Simulation summary

Compound & Symmetry & Method & Unit-cell volume [Å³] & Number of atoms in the cell \\
\hline
monoclinic CrTl$_{3}$F$_{6}$ & No. 14 & r²SCAN+U & 362.0 & 20 \\